First-principles data

At the r2SCAN+U level, Pr2ZnMnO6 (C2/m) shows an electron band mass of 1.20 mₑ. At the PBEsol+D3(BJ) level, SnCaBeSiP4 (I-4, no. 82) shows an electron band mass of 0.32 mₑ.